Task: estimate the r2SCAN+U result for BaMnS2O8 (P321).
Answer: density 3.69 g/cm³ and energy above competing phases 18 meV/atom